Computed values

Ca(111)/CaF2(111) interface / r²SCAN+rVV10 / interface distance d_int 2.32 Å
monolayer BiITe stacked on monolayer GaS / r²SCAN+rVV10 with HSE06 band edges (remark: this method failed a lab check: barrier for holes) / VBM of GaS relative to BiITe -1.043 eV
Mg3MoN4 in Pmn21 / DFT (r2SCAN) / mh* along c 1.7 m_e / hole effective mass along a 2.6 m_e / b-axis hole mass mh,b 3.0 m_e
orthorhombic Sr8Pd3Ag2 in Cmmm, no. 65 / DFT (r2SCAN) / silver electric field gradient (Vzz) -1.47 ×10²¹ V/m² / silver electric field gradient (EFG) asymmetry parameter 0.22
(10-11) rhombohedral TiMo4 surface in R-3m, no. 166, t_film = 11.0 Å / MGGAC / density of electronic states g(E) within roughly 0.2 eV on either side of the Fermi level 0.755 states/eV per atom
tetragonal Cu5SnP in P4/mmm, no. 123 / DFT (r2SCAN) / C11 192 GPa / C12 84.3 GPa / C13 105 GPa / C33 172 GPa / C44 52.1 GPa / C66 38.1 GPa
monoclinic Ca4Pd2Zn3 in C2/m, no. 12 / DFT (r2SCAN) / palladium electric field gradient (Vzz) 8.07 ×10²¹ V/m² / palladium electric field gradient (EFG) asymmetry parameter 0.52 / absolute value of the nuclear quadrupole coupling constant of palladium 129 MHz / highest-frequency Pd NQR line 36.9 MHz
URhGa5 in P4/mmm, +0.8% uniaxial strain along [100] / DFT (r2SCAN) / density of electronic states g(E) within roughly 0.2 eV on either side of the Fermi level 0.473 states/eV per atom / E_strain 0.690 meV atom⁻¹ / σ_uniaxial (tensile > 0) 1.556 GPa
hexagonal phosphorus pentoxide (P2O5) in P6_3/mmc, no. 194 / revM06 / theoretical lowest direct band-gap energy E_dir 5.197 eV
monoclinic Zr4CoNiP2 in Pm, no. 6 / DFT (r2SCAN) / C46 7.3 GPa
hexagonal Mg3Ag3Zn2Ga in P-62m, no. 189 / DFT (r2SCAN) / magnesium electric field gradient (Vzz) -0.41 ×10²¹ V/m² / magnesium electric field gradient (EFG) asymmetry parameter 0.28 / absolute value of the nuclear quadrupole coupling constant of magnesium 1.99 MHz / highest-frequency Mg NQR line 0.587 MHz / silver electric field gradient (Vzz) -3.21 ×10²¹ V/m² / silver electric field gradient (EFG) asymmetry parameter 0.74
Sn2Se3S in Pm / r²SCAN+rVV10 / sulfur electric field gradient (Vzz) -5.82 ×10²¹ V/m² / sulfur electric field gradient (EFG) asymmetry parameter 0.15 / absolute value of the nuclear quadrupole coupling constant of sulfur 9.76 MHz / highest-frequency S NQR line 4.90 MHz
rhombohedral LaPdAgIn in R3m, no. 160 / DFT (r2SCAN) / absorptive part of the interband relative permittivity at 0.5 eV 58 / absorptive part of the interband relative permittivity at 0.75 eV 36 / absorptive part of the interband relative permittivity at 1 eV 31 / absorptive part of the interband relative permittivity at 1.25 eV 29 / absorptive part of the interband relative permittivity at 1.5 eV 19 / absorptive part of the interband relative permittivity at 2 eV 8.6
baddeleyite-type hafnium oxide, V_Hf-Nb_Hf associate / PBE0 (remark: Nb_Hf–v_Hf can rearrange into a lower defect; v_Hf(-4) may not be converged) / Eb (energy released on pairing) for (Nb_Hf–V_Hf)^3- formed from Nb_Hf^+ + V_Hf^4- 1.42 eV
In2Te5 in I4/m, holes / r²SCAN + spin-orbit coupling (remark: The undoped crystal's own electrons and holes change the coefficient by 10 μV/K or more up to 10¹⁸ per cm³ at 900 K, and the second set's often at heavier doping and lower temperature too. Those values hang on the gap, and on giving electrons and holes the same relaxation time. r2SCAN usually makes a gap too narrow. HSE06 gives these bands a gap of 1.45 eV) / Seebeck coefficient S at T = 900 K and doping concentration 1e+18 cm⁻³ 638 μV/K / Seebeck coefficient S at T = 900 K and doping concentration 1e+19 cm⁻³ 518 μV/K / Seebeck coefficient S at T = 900 K and doping concentration 1e+20 cm⁻³ 321 μV/K / Seebeck coefficient S at T = 900 K and doping concentration 1e+21 cm⁻³ 127 μV/K
monoclinic TlBS3 in P2_1/c, no. 14 / DFT (r2SCAN) / electron density-of-states effective mass 0.98 m_e / Nc at 300 K 2.4e+19 cm⁻³ / splitting between the lowest and second-lowest conduction bands 0.11 eV / effective mass (holes) 1.6 m_e / hole density-of-states effective mass 1.8 m_e / effective valence band density of states (300 K) 6e+19 cm⁻³